First-principles data

CuFe2VS4 (Fmm2) was studied in r2SCAN+rVV10, where its volume of the conventional unit cell equals 599.0 Å³ and its number of atoms in the cell equals 32.
LaCo2H6 (Cmmm) was studied in r²SCAN, where its volume of the conventional unit cell (Z = 2) equals 153.7 Å³.